Calculated properties

Within r²SCAN, GaAlN2 (space group Pmc2_1) is found to have a mean linear CTE at room temperature of 3.4 10⁻⁶/K, a mean αL (300–1000 K) of 5.1 10⁻⁶/K, a fully quasi-harmonic thermal expansion coefficient at room temperature of 3.5 10⁻⁶/K, an average Gruneisen parameter at room temperature of 0.83, a thermal pressure slope αV·KT at room temperature of 2.0 MPa/K and a relative volume increase due to zero-point motion of 0.75 % of volume.
Within r²SCAN, Ru3IrO8 (space group Immm) is found to have a mean linear CTE at room temperature of 4.5 10⁻⁶/K, a mean αL (300–1000 K) of 6.0 10⁻⁶/K, a fully quasi-harmonic thermal expansion coefficient at room temperature of 4.5 10⁻⁶/K, an average Gruneisen parameter at room temperature of 1.23, a thermal pressure slope αV·KT at room temperature of 3.5 MPa/K and a relative volume increase due to zero-point motion of 0.71 % of volume.